Computed values

| compound | symmetry | method | result |
|---|---|---|---|
| (NH4)4P4S8·2H2O | Pbam | r2SCAN+rVV10 | 2p orbital population per O atom (occupied states) 5.0; occupied O 2p band centre relative to the VBM -5.24 eV; 3p orbital population per S atom (occupied states) 4.6; occupied S 3p band centre relative to the VBM -1.80 eV |
| Cs2CeAcS4 | P2/m | r2SCAN+rVV10 | 5f orbital population per Ac atom (occupied states) 0.4; occupied Ac 5f band centre relative to the VBM -2.64 eV; 3p orbital population per S atom (occupied states) 4.9; occupied S 3p band centre relative to the VBM -2.81 eV |
| V2O3(OH)2 | C2/m | r2SCAN+U+rVV10 | 3d orbital population per V atom (occupied states) 2.9; occupied V 3d band centre relative to the VBM -3.44 eV; 2p orbital population per O atom (occupied states) 4.9; occupied O 2p band centre relative to the VBM -3.85 eV; 1s orbital population per H atom (occupied states) 0.3; occupied H 1s band centre relative to the VBM -7.44 eV |
| K4InCl5 | C2/m | r2SCAN+rVV10 | 3p orbital population per K atom (occupied states) 6.0; occupied K 3p band centre relative to the VBM -12.46 eV; 5s orbital population per In atom (occupied states) 1.9; occupied In 5s band centre relative to the VBM -1.93 eV; 5p orbital population per In atom (occupied states) 0.8; 3p orbital population per Cl atom (occupied states) 5.7 |
| K3Y2ScS6 | C2/m | r2SCAN+rVV10 | 3p orbital population per K atom (occupied states) 6.0; occupied K 3p band centre relative to the VBM -12.85 eV; 4d orbital population per Y atom (occupied states) 1.8; 3d orbital population per Sc atom (occupied states) 1.5; 3p orbital population per S atom (occupied states) 5.0; occupied S 3p band centre relative to the VBM -1.56 eV |
| MgZnPo2 | I-42d | r2SCAN+rVV10 | 3d orbital population per Zn atom (occupied states) 10; occupied Zn 3d band centre relative to the VBM -6.74 eV; 6p orbital population per Po atom (occupied states) 5.1; occupied Po 6p band centre relative to the VBM -1.90 eV |
| BaPa2Se5 | I4/mcm | r2SCAN+rVV10 | 5p orbital population per Ba atom (occupied states) 6.0; band center ε_5p − E_F of occupied Ba states -13.93 eV; 6d orbital population per Pa atom (occupied states) 2.6; 5f orbital population per Pa atom (occupied states) 1.7; band center ε_5f − E_F of occupied Pa states -1.69 eV; 4p orbital population per Se atom (occupied states) 4.5 |
| Dy8CoGa3 | P63mc | r2SCAN | 5d orbital population per Dy atom (occupied states) 2.1; occupied Dy 5d band centre relative to the VBM -1.66 eV; 3d orbital population per Co atom (occupied states) 7.9; occupied Co 3d band centre relative to the VBM -1.73 eV; 4s orbital population per Ga atom (occupied states) 1.2; occupied Ga 4s band centre relative to the VBM -6.41 eV |